Cd2SiF6 [No. 160]; DFT-r2SCAN; volume of the unit cell (hexagonal axes): 496.8 Å³; number of formula units Z: 3
FeAg3 [No. 221]; DFT-PBE (remark: not the ground state); volume of the unit cell: 67.15 Å³; number of formula units Z: 1
Cu3Ga2RhO6 [No. 193]; r²SCAN+U; volume of the unit cell (Z = 2): 268.6 Å³
AlBN2 [R3m]; DFT (LDA); volume of the unit cell (hexagonal axes, 12 atoms): 95.43 Å³
ZnSiO3 [No. 161]; rigid-ion Morse (force field); volume of the unit cell (hexagonal axes): 265.5 Å³; number of formula units Z: 6
TiNiCu [Cmcm]; DFT-PBEsol; volume of the unit cell (12 atoms): 148.6 Å³
LiNiRhF6 [No. 102]; PBE+U; volume of the unit cell (Z = 2): 205.7 Å³
HfZrS3O [No. 38]; DFT-PBE; volume of the unit cell (Z = 2): 238.0 Å³
HgF [No. 186]; rev-vdW-DF2; volume of the unit cell (4 atoms): 70.90 Å³
CsNa2YCl6 [No. 146]; DFT (LDA); volume of the unit cell (hexagonal axes, 30 atoms): 803.3 Å³
InAl4N5 [I-4m2]; MACE-MPA-0 (machine-learned potential); volume of the unit cell: 231.1 Å³; number of atoms in the cell: 20
K2PdS2 [Cmc21]; r²SCAN-L; volume of the unit cell (Z = 4): 497.3 Å³; volume per atom: 24.86 Å³